Simulation summary

Crystal & Symmetry & System & Functional & Result \\
\hline
NiTeSe & Cm & - & HSE06 & calculated band gap 0.0 eV \\
Tl2Au2P2Se6 & C2/m & (100) surface, ending in Tl over Se and 2 Se & r2SCAN+rVV10 & surface energy 0.4 J/m2 \\